| crystal | symmetry | theory | result |
|---|---|---|---|
| trigonal TlNiPuCl6 | P-31c, no. 163 | r²SCAN+U | unit cell volume 547.4 Å³; number of atoms in the cell 18 |
| monoclinic CuMgFeO3 | Cc, no. 9 | r²SCAN+U | unit cell volume (Z = 4) 287.3 Å³ |
| monoclinic Cu2AgTeS3Cl | Cm, no. 8 | PBE+D3(BJ) | unit cell volume (Z = 2) 334.5 Å³ |
| triclinic Ca2V3O7 | P1, no. 1 | r²SCAN+U | unit cell volume (12 atoms) 150.4 Å³; volume per atom 12.53 Å³ |